Calculated properties

| Compound | Symmetry | Functional | Result |
|---|---|---|---|
| chalcopyrite InCuSe2 | - | DFT (LDA) | unit-cell volume (Z = 4) 385.4 Å³ |
| Cs2AsF5 | I4mm | PET-MAD-S 1.6 (machine-learned potential) | unit-cell volume 356.5 Å³; number of formula units Z 2; volume per atom 22.28 Å³ |
| ilmenite TiCdO3 | R-3, #148 | vdW-DF-cx | unit-cell volume (hexagonal axes, Z = 6) 352.8 Å³; volume per atom 11.76 Å³ |
| Hf2LaNaO6 | R3, #146 | DFT-HSE06 | unit-cell volume (hexagonal axes) 400.2 Å³; number of formula units Z 3 |
| Y4TeS3 | P63/mmc, #194 | DFT-r2SCAN | unit-cell volume (16 atoms) 367.7 Å³ |
| K4SCl2 | R-3m, #166 | r²SCAN+rVV10 | unit-cell volume (hexagonal axes, Z = 3) 753.5 Å³ |
| AuCu3O2 | P2 | DFT-r2SCAN | unit-cell volume 166.7 Å³; number of formula units Z 2 |
| K2NbO4H | Cm, #8 | PBE0 | unit-cell volume (Z = 2) 220.3 Å³ |
| GaAlIn2Se4 | P1, #1 | DFT-PBEsol | unit-cell volume 206.2 Å³; number of formula units Z 1 |
| Ga2Sc4N | I4/mmm, #139 | DFT-r2SCAN | unit-cell volume 261.1 Å³; number of atoms in the cell 14 |
| V2Mg7NaO9F | P4/mmm, #123 | DFT-r2SCAN | unit-cell volume (Z = 1) 193.4 Å³ |
| AuCu3-type Bi3La | - | r²SCAN+rVV10 | unit-cell volume 123.2 Å³; number of formula units Z 1; volume per atom 30.80 Å³ |
| CuK2SbI6 | Fm-3m, #225 | MACE-MPA-0 (machine-learned potential) | unit-cell volume 1627 Å³; number of formula units Z 4 |
| RuLaNaCsO6 | F-43m, #216 | N12 | unit-cell volume (Z = 4) 612.2 Å³ |
| Ga32NiAs32 | R3m, #160 | DFT-r2SCAN | unit-cell volume (hexagonal axes) 4389 Å³; number of atoms in the cell 195 |
| InBAl2N4 | P3m1, #156 | PET-MAD-S 1.6 (machine-learned potential) | unit-cell volume (Z = 1) 84.30 Å³; volume per atom 10.54 Å³ |